Simulation summary

monoclinic Sn3SiS4Se4 [No. 10] by r2SCAN+rVV10 → theoretical energy gap 0.94 eV
orthorhombic PdPt2AuO6 (palladium platinum gold oxide) [No. 65] by HSE06 hybrid DFT → largest sphere-integrated Au moment magnitude 0.53 μB, largest sphere-integrated O moment magnitude 0.19 μB
rhombohedral Ba3GdInS6 (barium gadolinium indium sulfide) [No. 167] by r2SCAN+rVV10 → saturation magnetization 0.28 T
rhombohedral Sc6SbO12 [No. 148] by HSE06 hybrid DFT → theoretical energy gap 0.00 eV